Computed values

crystal, symmetry, method, result
As₂BaTe₄, "Fdd2, no. 43", r2SCAN+rVV10, volume of the unit cell (Z = 8) 1859 Å³; volume per atom 33.20 Å³
AuPdTi₆, "Pm-3, no. 200", r2SCAN, unit-cell volume (8 atoms) 129.8 Å³
Se₅TaV, "I4mm, no. 107", SevenNet-l3i5 (machine-learned potential), unit-cell volume 555.5 Å³; number of formula units Z 2
AlB2As3, P-6m2, PBE+D3(BJ), cell volume 209.8 Å³; number of formula units Z 2
As₂Ga₇P₂Sb₃, "R3m, no. 160", SevenNet-l3i5 (machine-learned potential), unit cell volume (hexagonal axes) 1051 Å³; number of formula units Z 3
NaCa2InBr6, R3, optPBE-vdW, "cell volume V (hexagonal axes, 30 atoms) 1017 Å³"
FeO₆Sr₂Ti, "Fm-3m, no. 225", r2SCAN+U, unit cell volume 469.2 Å³; number of formula units Z 4
HfZrSn2S8, C222, PBE, volume of the conventional unit cell 630.2 Å³; number of formula units Z 2
Cu₄GeNi₁₅, "P4/mmm, no. 123", r2SCAN, cell volume (20 atoms) 215.4 Å³
Cd₃Se₂Te, "Imm2, no. 44", HSE06, unit cell volume (Z = 2) 371.9 Å³
β-quartz GeO2, P6222, rigid-ion Morse (force field), volume of the unit cell 153.8 Å³; number of atoms in the cell 9
Nb₂O₇RaSr, "Cmc2₁, no. 36", r2SCAN, unit cell volume 659.6 Å³; number of atoms in the cell 44
BaSr2Al2MoO9, P-3m1, PET-MAD-S 1.6+D3(BJ) (machine-learned potential), unit cell volume 172.8 Å³; number of atoms in the cell 15; volume per atom 11.52 Å³
I₅LiPuRb₂, "Cmc2₁, no. 36", r2SCAN+U, cell volume V 1540 Å³; number of formula units Z 4
CsKSe₂SiTe, "P-1, no. 2", r2SCAN+rVV10, unit-cell volume (12 atoms) 426.8 Å³
CdF₆LiV, "P-31c, no. 163", r2SCAN+U, unit cell volume (18 atoms) 217.6 Å³